First-principles data

Zr-Cu-Al compound Zr4CuAl [I422] / r2SCAN meta-GGA / volume-normalized absorption cross section of a small nanosphere in water (400–700 nm): 15 μm²/μm³ / volume-normalized absorption cross section of a small nanosphere in water (700–1350 nm): 3.8 μm²/μm³
C12H10Eu2O16 [P-1] / r2SCAN+rVV10 / energy above the hull (EAH): 90 meV/atom / atomization energy per atom: 5.35 eV atom⁻¹ / calculated density: 2.95 g/cm^3
PbTi0.5Sn0.5O3/KNbO3 grown on PbTi0.5Sn0.5O3(001) / a dielectric-dependent hybrid + spin-orbit coupling / E_v(first layer) - E_v(second layer): 0.638 eV / calculated energy gap of the first layer: 3.30 eV / calculated energy gap of the second layer: 2.88 eV
ZrMo2SiC4 [P3m1], (10-10) in-plane biaxial strain of +1%, no out-of-plane cell relaxation / GGA-PBEsol / lowest zone-center optical phonon frequency (negative if imaginary): 82.53 cm^-1